{"compound": "ScGe(111)/Bi2TeO6(010) Schottky contact", "method": "r²SCAN+rVV10 with HSE06 band edges", "remark": "this method failed a lab check: a barrier's change between two metals on one substrate", "barrier height ΦBn [eV]": 0.822, "barrier height ΦBp [eV]": 2.14}